Heusler NbCo2Al (Fm-3m) by LAK => total magnetic moment 2.00 μB per formula unit
rhombohedral CoNi2Pd3 (R32) by PBEsol (remark: another spin order may be lower) => total magnetic moment 4.40 μB per formula unit
rhombohedral PaV3O6 (R3) by HSE06 => total magnetic moment 2.0 μB per formula unit
trigonal Co2Ag (P-3m1) by LDA (VWN) (remark: another spin order may be lower) => total magnetic moment 3.31 μB per formula unit
cubic HfZrOsCo (F-43m) by r2SCAN (remark: another spin order may be lower) => total magnetic moment 1.10 μB per formula unit
tetragonal CdCoF4 (P4/mmm) by PBE => total magnetic moment 0.00 μB per formula unit
trigonal CuTa2S4 (P3m1) by r2SCAN => total magnetic moment 0.00 μB per formula unit
cubic WC by r2SCAN => total magnetic moment 0.00 μB per formula unit